First-principles data

r²SCAN run on Ga2Al2Sn in I4/mmm finished: width of the photon-energy range with hyperbolic dispersion = 0.00 eV, average interband contribution to Im(ε) in the 800–2500 nm range = 80
r²SCAN run on In2Pd2Sr in C2/m, No. 12 finished: width of the photon-energy range with hyperbolic dispersion = 0.00 eV, average interband contribution to Im(ε) in the 800–2500 nm range = 33
r²SCAN run on SrGaGe in P-6m2 finished: width of the photon-energy range with hyperbolic dispersion = 0.10 eV, average interband contribution to Im(ε) in the 800–2500 nm range = 11
r²SCAN run on Rh2Ca3Sr2 in C2/m, No. 12 finished: width of the photon-energy range with hyperbolic dispersion = 0.00 eV, average interband contribution to Im(ε) in the 800–2500 nm range = 24
r²SCAN run on SnCuCa2 in P4/mmm, No. 123 finished: width of the photon-energy range with hyperbolic dispersion = 0.29 eV, average interband contribution to Im(ε) in the 800–2500 nm range = 22
r²SCAN run on AgPd6Ca5 in Immm, No. 71 finished: width of the photon-energy range with hyperbolic dispersion = 0.00 eV, average interband contribution to Im(ε) in the 800–2500 nm range = 29
r²SCAN run on Nb5Hf in Cmmm, No. 65 finished: width of the photon-energy range with hyperbolic dispersion = 0.00 eV, average interband contribution to Im(ε) in the 800–2500 nm range = 38
r²SCAN run on Ga2Pd4Mg3 in P-3m1, No. 164 finished: width of the photon-energy range with hyperbolic dispersion = 0.00 eV, average interband contribution to Im(ε) in the 800–2500 nm range = 21
r²SCAN run on YNi6Ga4 in P-6m2 finished: width of the photon-energy range with hyperbolic dispersion = 0.00 eV, average interband contribution to Im(ε) in the 800–2500 nm range = 41
r²SCAN run on AlZn6Y2 in C2/m, No. 12 finished: width of the photon-energy range with hyperbolic dispersion = 0.00 eV, average interband contribution to Im(ε) in the 800–2500 nm range = 44
r²SCAN run on Nb2Ta2Hf in R-3m, No. 166 finished: width of the photon-energy range with hyperbolic dispersion = 0.00 eV, average interband contribution to Im(ε) in the 800–2500 nm range = 51
r²SCAN run on GaLa2 in Pnma, No. 62 finished: width of the photon-energy range with hyperbolic dispersion = 0.00 eV, average interband contribution to Im(ε) in the 800–2500 nm range = 45
r²SCAN run on Cu2Ni4Y3 in C2/m, No. 12 finished: width of the photon-energy range with hyperbolic dispersion = 0.00 eV, average interband contribution to Im(ε) in the 800–2500 nm range = 41
r²SCAN run on InEu2 in Pnma, No. 62 finished: width of the photon-energy range with hyperbolic dispersion = 0.00 eV, average interband contribution to Im(ε) in the 800–2500 nm range = 26
r²SCAN run on Ni12WGe3 in P4/mmm, No. 123 finished: width of the photon-energy range with hyperbolic dispersion = 0.00 eV, average interband contribution to Im(ε) in the 800–2500 nm range = 51
r²SCAN run on LaAuZn2 in Amm2 finished: width of the photon-energy range with hyperbolic dispersion = 0.00 eV, average interband contribution to Im(ε) in the 800–2500 nm range = 49
r²SCAN run on Zn5Pd in Pmmn, No. 59 finished: width of the photon-energy range with hyperbolic dispersion = 0.00 eV, average interband contribution to Im(ε) in the 800–2500 nm range = 31
r²SCAN run on Zn2PtHf in Cmcm, No. 63 finished: width of the photon-energy range with hyperbolic dispersion = 0.00 eV, average interband contribution to Im(ε) in the 800–2500 nm range = 41
r²SCAN run on Sn2AuNiBa in P4/nmm, No. 129 finished: width of the photon-energy range with hyperbolic dispersion = 0.00 eV, average interband contribution to Im(ε) in the 800–2500 nm range = 30
r²SCAN run on Cu3BaGe2 in C2/m, No. 12 finished: width of the photon-energy range with hyperbolic dispersion = 0.00 eV, average interband contribution to Im(ε) in the 800–2500 nm range = 24
r²SCAN run on Pa2ThLa3N6 in C2/m, No. 12 finished: width of the photon-energy range with hyperbolic dispersion = 0.00 eV, average interband contribution to Im(ε) in the 800–2500 nm range = 26
r²SCAN run on Y3P2Se in Immm, No. 71 finished: width of the photon-energy range with hyperbolic dispersion = 0.00 eV, average interband contribution to Im(ε) in the 800–2500 nm range = 0.80
r²SCAN run on Zr2Pd2Cu2InGa in P-4m2 finished: width of the photon-energy range with hyperbolic dispersion = 0.00 eV, average interband contribution to Im(ε) in the 800–2500 nm range = 26
r²SCAN run on CuCa2N in Cmcm, No. 63 finished: width of the photon-energy range with hyperbolic dispersion = 0.72 eV, average interband contribution to Im(ε) in the 800–2500 nm range = 9.0
r²SCAN run on Cu2Pd2As in C2/c, No. 15 finished: width of the photon-energy range with hyperbolic dispersion = 0.00 eV, average interband contribution to Im(ε) in the 800–2500 nm range = 41
r²SCAN run on ScAu4Zn2Al in R-3m finished: width of the photon-energy range with hyperbolic dispersion = 0.00 eV, average interband contribution to Im(ε) in the 800–2500 nm range = 45
r²SCAN run on Sc5Mg4Ag in P4/mmm finished: width of the photon-energy range with hyperbolic dispersion = 0.00 eV, average interband contribution to Im(ε) in the 800–2500 nm range = 22
r²SCAN run on Pd5Ag in Cmmm finished: width of the photon-energy range with hyperbolic dispersion = 0.00 eV, average interband contribution to Im(ε) in the 800–2500 nm range = 43
r²SCAN run on NiMg3 in Pnma, No. 62 finished: width of the photon-energy range with hyperbolic dispersion = 0.00 eV, average interband contribution to Im(ε) in the 800–2500 nm range = 50
r²SCAN run on Ag6ScCa5 in Cmmm, No. 65 finished: width of the photon-energy range with hyperbolic dispersion = 0.00 eV, average interband contribution to Im(ε) in the 800–2500 nm range = 17
r²SCAN run on ScZr6In in P4/mmm finished: width of the photon-energy range with hyperbolic dispersion = 0.00 eV, average interband contribution to Im(ε) in the 800–2500 nm range = 51
r²SCAN run on Zn2Ag9La3 in Immm, No. 71 finished: width of the photon-energy range with hyperbolic dispersion = 0.00 eV, average interband contribution to Im(ε) in the 800–2500 nm range = 46